Holes in the valence band of ZrCoP [Pnma] was studied in HSE06 + SOC, where its thermoelectric power (TEP) at 600 K with doping of 1e+18 per cubic centimetre equals -25 μV K⁻¹, its thermoelectric power (TEP) at 600 K with doping of 1e+19 per cubic centimetre equals -24 μV K⁻¹, its thermoelectric power (TEP) at 600 K with doping of 1e+20 per cubic centimetre equals -16 μV K⁻¹ and its thermoelectric power (TEP) at 600 K with doping of 1e+21 per cubic centimetre equals 53 μV K⁻¹. Holes in the valence band of C₁₂H₆Li₂O₄ [P2₁/c] was studied in r2SCAN + SOC, where its thermoelectric power (TEP) at 600 K with doping of 1e+18 per cubic centimetre equals 753 μV K⁻¹, its thermoelectric power (TEP) at 600 K with doping of 1e+19 per cubic centimetre equals 554 μV K⁻¹, its thermoelectric power (TEP) at 600 K with doping of 1e+20 per cubic centimetre equals 355 μV K⁻¹ and its thermoelectric power (TEP) at 600 K with doping of 1e+21 per cubic centimetre equals 150 μV K⁻¹. Holes in the valence band of Ag₂S₃ [Fdd2] was studied in r2SCAN + SOC (remark: The undoped crystal's own electrons and holes change the coefficient by 10 μV/K or more up to 10¹⁸ per cm³ at 900 K, and the second set's often at heavier doping and lower temperature too. Those values hang on the gap, and on giving electrons and holes the same relaxation time. r2SCAN usually makes a gap too narrow. HSE06 gives these bands a gap of 1.71 eV), where its thermoelectric power (TEP) at 600 K with doping of 1e+18 per cubic centimetre equals 522 μV K⁻¹, its thermoelectric power (TEP) at 600 K with doping of 1e+19 per cubic centimetre equals 326 μV K⁻¹, its thermoelectric power (TEP) at 600 K with doping of 1e+20 per cubic centimetre equals 148 μV K⁻¹ and its thermoelectric power (TEP) at 600 K with doping of 1e+21 per cubic centimetre equals 39 μV K⁻¹. Holes in CdZn4O5 [I-4m2] was studied in HSE06 + SOC, where its thermoelectric power (TEP) at 600 K with doping of 1e+18 per cubic centimetre equals 755 μV K⁻¹, its thermoelectric power (TEP) at 600 K with doping of 1e+19 per cubic centimetre equals 557 μV K⁻¹, its thermoelectric power (TEP) at 600 K with doping of 1e+20 per cubic centimetre equals 360 μV K⁻¹ and its thermoelectric power (TEP) at 600 K with doping of 1e+21 per cubic centimetre equals 173 μV K⁻¹. Holes in the valence band of ZnPdF₆ [R-3] was studied in r2SCAN + SOC, where its thermoelectric power (TEP) at 600 K with doping of 1e+18 per cubic centimetre equals 821 μV K⁻¹, its thermoelectric power (TEP) at 600 K with doping of 1e+19 per cubic centimetre equals 623 μV K⁻¹, its thermoelectric power (TEP) at 600 K with doping of 1e+20 per cubic centimetre equals 425 μV K⁻¹ and its thermoelectric power (TEP) at 600 K with doping of 1e+21 per cubic centimetre equals 227 μV K⁻¹. Holes in the valence band of TeSe₂O₆ [P2₁/c] was studied in HSE06 + SOC, where its thermoelectric power (TEP) at 600 K with doping of 1e+18 per cubic centimetre equals 615 μV K⁻¹, its thermoelectric power (TEP) at 600 K with doping of 1e+19 per cubic centimetre equals 417 μV K⁻¹, its thermoelectric power (TEP) at 600 K with doping of 1e+20 per cubic centimetre equals 226 μV K⁻¹ and its thermoelectric power (TEP) at 600 K with doping of 1e+21 per cubic centimetre equals 65 μV K⁻¹. N-type conduction in NdPdAs [P6₃/mmc] was studied in r2SCAN + SOC (remark: The undoped crystal's own electrons and holes change the coefficient by 10 μV/K or more up to 10²¹ per cm³ at 300 K, up to 10²¹ at 600 K and up to 10²¹ at 900 K, and the second set's often at heavier doping and lower temperature too. Those values hang on the overlap, and on giving electrons and holes the same relaxation time. r2SCAN can close a real gap. In the DFT code and without spin-orbit coupling, HSE06 gives these bands no gap), where its thermoelectric power (TEP) at 600 K with doping of 1e+18 per cubic centimetre equals -13 μV K⁻¹, its thermoelectric power (TEP) at 600 K with doping of 1e+19 per cubic centimetre equals -13 μV K⁻¹, its thermoelectric power (TEP) at 600 K with doping of 1e+20 per cubic centimetre equals -16 μV K⁻¹ and its thermoelectric power (TEP) at 600 K with doping of 1e+21 per cubic centimetre equals -34 μV K⁻¹. Holes in the valence band of C₆H₆N₄O₃Pb [P-1] was studied in r2SCAN + SOC, where its thermoelectric power (TEP) at 600 K with doping of 1e+18 per cubic centimetre equals 750 μV K⁻¹, its thermoelectric power (TEP) at 600 K with doping of 1e+19 per cubic centimetre equals 552 μV K⁻¹, its thermoelectric power (TEP) at 600 K with doping of 1e+20 per cubic centimetre equals 353 μV K⁻¹ and its thermoelectric power (TEP) at 600 K with doping of 1e+21 per cubic centimetre equals 154 μV K⁻¹. Within r2SCAN + SOC, holes in the valence band of AgCuHgSiSe₄ [I-4] (remark: The undoped crystal's own electrons and holes change the coefficient by 10 μV/K or more up to 10¹⁸ per cm³ at 300 K, up to 10¹⁹ at 600 K and up to 10²⁰ at 900 K, and the second set's often at heavier doping and lower temperature too. Those values, of which some even have their sign reversed, hang on the gap, and on giving electrons and holes the same relaxation time. r2SCAN usually makes a gap too narrow. HSE06 gives these bands a gap of 0.80 eV) is found to have a thermoelectric power (TEP) at 600 K with doping of 1e+18 per cubic centimetre of -95 μV K⁻¹, a thermoelectric power (TEP) at 600 K with doping of 1e+19 per cubic centimetre of 132 μV K⁻¹, a thermoelectric power (TEP) at 600 K with doping of 1e+20 per cubic centimetre of 312 μV K⁻¹ and a thermoelectric power (TEP) at 600 K with doping of 1e+21 per cubic centimetre of 158 μV K⁻¹. Holes in the valence band of K₂ScSi₄O₁₀F [I4/m] was studied in HSE06 + SOC, where its thermoelectric power (TEP) at 600 K with doping of 1e+18 per cubic centimetre equals 740 μV K⁻¹, its thermoelectric power (TEP) at 600 K with doping of 1e+19 per cubic centimetre equals 542 μV K⁻¹, its thermoelectric power (TEP) at 600 K with doping of 1e+20 per cubic centimetre equals 343 μV K⁻¹ and its thermoelectric power (TEP) at 600 K with doping of 1e+21 per cubic centimetre equals 144 μV K⁻¹. Electrons in Pb2PdCl6 [P21/c] was studied in HSE06 + SOC (remark: The electrons are so heavy that they may hop rather than move in bands, which the calculation assumes), where its thermoelectric power (TEP) at 600 K with doping of 1e+18 per cubic centimetre equals -764 μV K⁻¹, its thermoelectric power (TEP) at 600 K with doping of 1e+19 per cubic centimetre equals -565 μV K⁻¹, its thermoelectric power (TEP) at 600 K with doping of 1e+20 per cubic centimetre equals -366 μV K⁻¹ and its thermoelectric power (TEP) at 600 K with doping of 1e+21 per cubic centimetre equals -162 μV K⁻¹. Within r2SCAN + SOC, holes in h-MgO [P63/mmc] is found to have a thermoelectric power (TEP) at 600 K with doping of 1e+18 per cubic centimetre of 625 μV K⁻¹, a thermoelectric power (TEP) at 600 K with doping of 1e+19 per cubic centimetre of 428 μV K⁻¹, a thermoelectric power (TEP) at 600 K with doping of 1e+20 per cubic centimetre of 239 μV K⁻¹ and a thermoelectric power (TEP) at 600 K with doping of 1e+21 per cubic centimetre of 115 μV K⁻¹.